DFT results

Crystal	Space group	Theory	Result
Li3N	P6/mmm	hybrid DFT (HSE06)	volume of the unit cell 42.96 Å³; number of formula units Z 1
Ta3TiV2Cu2	Pmm2	DFT (r2SCAN)	volume of the unit cell (8 atoms) 121.9 Å³
rhombohedral Ag₆Ga₂Al₃	#166	DFT (r2SCAN)	volume of the unit cell (hexagonal axes) 550.8 Å³; number of atoms in the cell 33
trigonal SiAsBr	#156	r2SCAN+D4	volume of the unit cell (3 atoms) 78.24 Å³
ScHgPb	F-43m	DFT (r2SCAN)	volume of the unit cell 319.4 Å³; number of atoms in the cell 12
tetragonal TaRh₂Al₅	#139	DFT (r2SCAN)	volume of the unit cell 234.5 Å³; number of atoms in the cell 16
half-Heusler ErNiBi	-	DFT (r2SCAN)	volume of the unit cell 264.4 Å³; number of atoms in the cell 12; volume per atom 22.04 Å³
B20 AuBe	-	DFT (LDA)	volume of the unit cell 98.95 Å³; number of formula units Z 4
trigonal HfNbSe₂Te₂	#164	rVV10	volume of the unit cell (Z = 1) 161.0 Å³
tetragonal In₃AuSb₄	#121	WC	volume of the unit cell 540.2 Å³; number of formula units Z 2
trigonal Sc₃AuHg₂N₂	#164	r2SCAN+rVV10	volume of the unit cell (8 atoms) 127.0 Å³
Hf3Zr2NiSn3	P63/mcm	DFT (r2SCAN)	volume of the unit cell (18 atoms) 370.4 Å³